DFT results

compound & symmetry & theory & elastic constant (C46) [GPa] \\
\hline
NiPtS4 & C2/m & r2SCAN+rVV10 & -29.3 \\